First-principles data

crystal; symmetry; method; result
monoclinic AgZnInTe3; No. 8; HSE06; calculated E_g (direct) 1.02 eV
CaPd3Ti4O12; Im-3; GW (G0W0 from r2SCAN); "calculated E_g (direct) 1.83 eV; quasiparticle weight at the valence band maximum 0.69; quasiparticle weight at the conduction band minimum 0.71; calculated band gap including spin-orbit coupling 1.82 eV; calculated direct band gap with SOC 1.82 eV"
monoclinic Pb2HgO2Cl2; No. 12; HSE06; "calculated E_g (direct) 3.33 eV; calculated band gap including spin-orbit coupling 2.98 eV; calculated direct band gap with SOC 3.14 eV"
monoclinic lanthanum orthotantalate (LaTaO4); No. 14; HSE06; "calculated E_g (direct) 4.32 eV; calculated band gap including spin-orbit coupling 4.27 eV; calculated direct band gap with SOC 4.31 eV"
tetragonal RbIn(PO4)(OH); No. 96; HSE06; "calculated E_g (direct) 5.43 eV; calculated band gap including spin-orbit coupling 5.42 eV"
monoclinic CsRuS2; No. 12; HSE06; calculated E_g (direct) 1.25 eV
cubic BaSrYNbO6; No. 216; HSE06; "calculated E_g (direct) 4.51 eV; calculated band gap including spin-orbit coupling 4.48 eV"
C13H18N6O; P-1; r2SCAN+rVV10; calculated E_g (direct) 3.08 eV
monoclinic CsLiYBr5; No. 15; HSE06; "calculated E_g (direct) 5.22 eV; calculated band gap including spin-orbit coupling 5.06 eV; calculated direct band gap with SOC 5.06 eV"
orthorhombic Rb2KCdF5; No. 71; HSE06; "calculated E_g (direct) 6.27 eV; calculated band gap including spin-orbit coupling 6.00 eV"
monoclinic RbK2IBr4; No. 15; r2SCAN+rVV10; "calculated E_g (direct) 1.79 eV; calculated band gap including spin-orbit coupling 1.64 eV"
C17H12F3NO2; P-1; HSE06; "calculated E_g (direct) 3.88 eV; calculated band gap including spin-orbit coupling 3.85 eV"
rhombohedral KNa2SbBr6; No. 146; HSE06; "calculated E_g (direct) 4.02 eV; calculated band gap including spin-orbit coupling 3.68 eV; calculated direct band gap with SOC 3.68 eV"
orthorhombic CaV2O5; No. 59; GW (G0W0 from r2SCAN); "calculated E_g (direct) 2.66 eV; calculated band gap including spin-orbit coupling 2.66 eV; quasiparticle weight at the valence band maximum 0.69; quasiparticle weight at the conduction band minimum 0.70"
monoclinic Al(TeO3)F; No. 14; r²SCAN; "calculated E_g (direct) 4.61 eV; calculated band gap including spin-orbit coupling 4.50 eV"
LiBaZr2F11; I4/m; HSE06; "calculated E_g (direct) 8.30 eV; calculated band gap including spin-orbit coupling 8.30 eV"